DFT results

Compound, Symmetry, Theory, Result
C3H9BF3P, P21/m, r2SCAN+rVV10, nearest-neighbour bond length d(C–H) 1.09 angstrom; nearest-neighbour bond length d(B–F) 1.39 angstrom; nearest-neighbour bond length d(C–P) 1.80 angstrom
Y2Sc3Rh2, C2/m, r2SCAN, nearest-neighbour bond length d(Sc–Rh) 2.67 angstrom; nearest-neighbour bond length d(Y–Rh) 2.89 angstrom
Bi2ZnFeO6, "P4mm, no. 99", r2SCAN+U, nearest-neighbour bond length d(Fe–O) 1.86 angstrom; nearest-neighbour bond length d(Zn–O) 1.89 angstrom; nearest-neighbour bond length d(Bi–O) 2.31 angstrom
Cs2KNpF6, "R-3m, no. 166", r2SCAN, nearest-neighbour bond length d(Np–F) 2.30 angstrom; nearest-neighbour bond length d(K–F) 2.55 angstrom; nearest-neighbour bond length d(Cs–F) 3.15 angstrom
KCuZrSe3, "Cmcm, no. 63", r2SCAN, nearest-neighbour bond length d(Cu–Se) 2.40 angstrom; nearest-neighbour bond length d(Zr–Se) 2.72 angstrom; nearest-neighbour bond length d(K–Se) 3.29 angstrom
ThRhBi, F-43m, r2SCAN+rVV10, nearest-neighbour bond length d(Rh–Bi) 2.93 angstrom; nearest-neighbour bond length d(Th–Rh) 2.93 angstrom
Ca2ScIrO6, "P2_1/c, no. 14", r2SCAN, nearest-neighbour bond length d(Ir–O) 1.96 angstrom; nearest-neighbour bond length d(Sc–O) 2.07 angstrom; nearest-neighbour bond length d(Ca–O) 2.34 angstrom
KV3F9, Amm2, r2SCAN+U, nearest-neighbour bond length d(V–F) 1.95 angstrom; nearest-neighbour bond length d(K–F) 2.76 angstrom
CuPtWO6, "Pc, no. 7", r2SCAN+U, nearest-neighbour bond length d(W–O) 1.85 angstrom; nearest-neighbour bond length d(Cu–O) 1.94 angstrom; nearest-neighbour bond length d(Pt–O) 1.95 angstrom
GeAs4Se7, "P-3m1, no. 164", r2SCAN+rVV10, nearest-neighbour bond length d(As–Se) 2.62 angstrom; nearest-neighbour bond length d(Ge–Se) 2.75 angstrom
LaMg2AuGe, I4mm, r2SCAN, nearest-neighbour bond length d(Au–Ge) 2.60 angstrom; nearest-neighbour bond length d(Mg–Au) 2.70 angstrom; nearest-neighbour bond length d(La–Ge) 3.25 angstrom
Na2HAt, "P4/nmm, no. 129", r2SCAN, nearest-neighbour bond length d(Na–H) 2.29 angstrom; nearest-neighbour bond length d(Na–At) 3.27 angstrom
MgCdNp2O8, "Cmmm, no. 65", r2SCAN, nearest-neighbour bond length d(Np–O) 1.92 angstrom; nearest-neighbour bond length d(Mg–O) 2.12 angstrom; nearest-neighbour bond length d(Cd–O) 2.18 angstrom
Rb3AuF8, "P6_3mc, no. 186", r2SCAN, nearest-neighbour bond length d(Au–F) 1.92 angstrom; nearest-neighbour bond length d(Rb–F) 2.56 angstrom
C10H9Cl2NO3, "P-1, no. 2", r2SCAN+rVV10, nearest-neighbour bond length d(H–O) 1.01 angstrom; nearest-neighbour bond length d(H–N) 1.02 angstrom; nearest-neighbour bond length d(C–H) 1.08 angstrom; nearest-neighbour bond length d(C–O) 1.23 angstrom; C–C nearest-neighbor distance 1.38 angstrom; nearest-neighbour bond length d(C–Cl) 1.74 angstrom